## FeNi2Ta (space group No. 123)
SevenNet-l3i5 (machine-learned potential) results
lowest optical phonon frequency at Γ (imaginary shown as negative): 129.6 1/cm

## Np3O12PaRb2 (space group No. 2)
r2SCAN+U results
principal EFG component Vzz at the Rb site: 1.15 ×10²¹ V/m²
Rb quadrupolar asymmetry parameter ηQ: 0.09
Rb quadrupolar coupling magnitude: 3.72 MHz
highest Rb NQR frequency: 1.86 MHz

## SSc3Se3 (space group No. 214)
r²SCAN results
K0: 63 GPa

## AlPSeZn (space group No. 160), small electron polaron
r²SCAN results
remark: no self-trapped carrier was found
stabilisation energy of the self-trapped state: 0.00 eV

## Co2Hf3Ir (space group No. 65)
r²SCAN results
μ_Co: 1.58 μ_B
μ_Ir: 0.21 μ_B

## B2K2O6Zr (space group No. 166), substitutional beryllium impurity at the boron site (BeB), in the growth regime where the defect forms most readily
r2SCAN with HSE06 band edges results
remark: further charges may be stable
defect formation energy E^f for a mid-gap Fermi level: -0.24 eV

## CoGa6Y (space group No. 123)
r²SCAN results
plasma frequency: 5.00 eV
rms Fermi velocity ⟨v_F²⟩^(1/2): 7.09 ×10⁵ m/s
ρλ: 14.9 ×10⁻¹⁶ Ω m²
plasma frequency along the direction where it is lowest: 4.44 eV
ωp,max: 5.26 eV
ρλ product along the best axis: 13.4 ×10⁻¹⁶ Ω m²

## RuO2/InP (110) contact
r²SCAN results
interfacial energy: -2.58 J m⁻²

## GaO3Rb3 (space group No. 12)
r²SCAN results
K/μ: 2.73
longitudinal elastic wave velocity (vl): 3.66 km/s
shear wave velocity: 1.81 km/s
mean sound speed: 2.04 km/s
Debye temperature: 223 K
minimum phonon thermal conductivity: 0.55 W/mK

## Na2LiNiH6 (space group Fm-3m)
r2SCAN+rVV10 results
N(E) within ~0.2 eV of EF: 0.242 states/eV per atom

## Sc2WMn3 (space group C2/m)
r²SCAN results
elastic constant C44: 56.8 GPa
elastic constant C55: 49.8 GPa
elastic constant C66: 45.7 GPa
elastic constant C15: -5.6 GPa
elastic constant C25: -0.2 GPa
elastic constant C35: 8.9 GPa

## F6Ga2H2Mg (space group No. 164)
r2SCAN+rVV10 results
principal EFG component Vzz at the Mg site: 0.108 ×10²¹ V/m²
Mg quadrupolar asymmetry parameter ηQ: 0.00
Mg quadrupolar coupling magnitude: 0.519 MHz
highest Mg NQR frequency: 0.156 MHz
principal EFG component Vzz at the Ga site: -14.7 ×10²¹ V/m²
Ga quadrupolar asymmetry parameter ηQ: 0.00

## Br9Cr2Cs3K (space group No. 164)
r2SCAN+U+rVV10 shifted to the HSE06 gap results
calculated absorption edge offset above Eg: 0.02 eV
photon energy hν at the 10 per micron onset of direct absorption: 0.61 eV
absorption coefficient at 589 nm from direct transitions: 2.7 per μm
ideal PCE at 0.5 μm absorber thickness (direct transitions only): 11.8 %

## AgGa4Y2Zn3 (space group No. 115)
r²SCAN results
worst-axis ρ0λ: 18.2 ×10⁻¹⁶ Ω m²

## HHgNO4 (space group No. 14), substitutional silver impurity at the mercury site (AgHg)
HSE results
transition level ε(+1/0) measured from the VBM: 0.47 eV
transition level ε(+1/0) measured down from the CBM: 3.31 eV
transition level ε(0/-1) measured from the VBM: 1.97 eV
transition level ε(0/-1) measured down from the CBM: 1.81 eV

## Fe3Ni5 (space group No. 65)
r²SCAN results
plasma frequency: 6.47 eV
rms Fermi velocity ⟨v_F²⟩^(1/2): 5.79 ×10⁵ m/s
ρλ: 9.46 ×10⁻¹⁶ Ω m²
plasma frequency along the direction where it is lowest: 6.28 eV
ωp,max: 6.63 eV
ρλ product along the best axis: 9.05 ×10⁻¹⁶ Ω m²

## Ag3Bi2CsRb2 (space group No. 166), neutral hydrogen interstitial defect (H_i), 32-atom supercell, elemental reference states
rVV10 results
remark: doubtful: it includes the strain energy of another functional's geometry
E_form: 0.91 eV

## CoPd12Sn3 (space group No. 123)
r²SCAN results
closest Co–Pd contact distance: 2.72 Å
closest Pd–Pd contact distance: 2.72 Å
closest Pd–Sn contact distance: 2.81 Å

## CTeY2 (space group No. 166)
r²SCAN results
density of states at the Fermi level with spin-orbit coupling: 0.08 per eV per atom

## At2Br (space group No. 5)
r2SCAN shifted to the HSE06 gap + SOC results
n(589 nm) for E ⊥ bc: 2.31
refractive index along the b axis at 589 nm: 3.33
refractive index along the c axis at 589 nm: 4.69

## Li2O3Ta (space group No. 12), neutral missing oxygen atom (VO) (site 1 of 2), simulation box of 36 atoms
GGA-PBEsol results
calculated largest energy gap near the Fermi level: 2.349 eV
calculated occupied-unoccupied gap: 0.250 eV

## BaS3Te (space group No. 62), substitutional chlorine impurity at the sulfur site (ClS), Wyckoff site 4c, atomic coordinates 0.13, 0.25, 0.56
r2SCAN+rVV10 with HSE06 band edges results
PL band width W(300 K) for hole capture by the 0 state: 0.49 eV

## Fe2TeSe3 (space group Pm)
r²SCAN results
K0: 57 GPa

## FNa3Te (space group No. 221), ε_biax = -2.4% in the (001) plane
r²SCAN results
cell volume per atom: 19.6 Å³/atom